Simulation summary

When a TaSn2/ZnSe(001) Schottky junction is calculated with r2SCAN with HSE06 band edges (remark: this method failed its lab check), the electron barrier is 1.15 eV and the hole barrier is 1.14 eV. When Fm-3m ThN(111) on P21/c As2S3(010) is calculated with r2SCAN+rVV10 with HSE06 band edges (remark: this method failed a lab check: a barrier's change between two metals on one substrate), the electron barrier is 0.40 eV and the hole barrier is 2.31 eV.